{"compound": "SrTe3O8", "space_group": "P4_2/m", "method": "r²SCAN", "conventional cell volume [Å³]": 319.9, "number of formula units Z": 2, "volume per atom [Å³]": 13.33}